DFT results

[r2SCAN meta-GGA] Sc4Pd5Cu in P4/mmm, no. 123: width of hyperbolic range = 0.00 eV, mean interband ε2 from 800 to 2500 nm = 20
[r2SCAN+rVV10] cubic GaAs (100)/cubic HoN (100): work of separation = 1.21 J/m², shortest distance across = 1.98 Å, interface dipole = 1.68 eV
[r2SCAN+U] Sr2CoGe2O7 in P-421m, (100) surface, ending in half a plane of CoO over O: moment within spheres of topmost atoms (Co) = 2.41 μB
[r2SCAN meta-GGA] AgBi2F8 in C2/m, no. 12: electron mass (along b) = 1.1 m_e, electron mass (at 2° from a) = 25 m_e